According to r²SCAN, cubic Fe<sub>10</sub>AlB<sub>3</sub> [Fm-3m] has a magnetic moment per formula unit of 23.43 μB. At the r²SCAN level, cubic Lu<sub>3</sub>GaN [Pm-3m] shows a total spin moment of 0.00 μB/formula unit. According to r²SCAN, orthorhombic Rb<sub>3</sub>NaGe<sub>4</sub> [Cmcm] has a net magnetic moment of 0.00 μB per formula unit. At the r2SCAN+rVV10 level, SrSc2Se4 [Cmcm] shows a magnetic moment of 0.00 μB per formula unit. At the LDA level, tetragonal SmAuSi [P4/nmm] (remark: another spin order may be lower) shows a total magnetic moment of 6.10 μB per formula unit. According to r²SCAN, Hf2TiO6 [I41/a] has a total magnetic moment of 0.00 μB/formula unit. At the r2SCAN+U level, cubic manganese difluoride (MnF<sub>2</sub>) [Pa-3] shows a total magnetic moment of 0.00 μB per formula unit. According to r²SCAN, orthorhombic CsTaNbSe<sub>4</sub> [Pmm2] has a total magnetic moment of 0.00 μB per formula unit.